Sc2Pd8Zn2In3Ga (space group Immm)
functional: PBEsol
volume of the conventional unit cell: 508.7 Å³
number of formula units Z: 2
volume per atom: 15.90 Å³

Mg2LaNbO6 (space group C2/m)
functional: PBE
unit-cell volume: 274.6 Å³
number of formula units Z: 2